crystal; space group; method; result
stishovite (SiO2); -; non-SCC DFTB (tight binding); "cell volume V 44.88 Å³; number of formula units Z 2"
In2Pd4SnSbBi2; Cm, no. 8; GGA-PBEsol; "unit-cell volume 442.7 Å³; number of atoms in the cell 20"